Simulation summary

r2SCAN+rVV10 gives Ag3SbCl8 [C222, no. 21] a formation energy from the elements of -0.75 eV/atom.